We ran HSE06 on a random alloy of CdTe0.629Se0.371 [F-43m] and found that its calculated band gap is 1.44 eV.
We ran HSE06 on Ni4SnSe8 [F-43m] and found that its calculated band gap is 0.00 eV.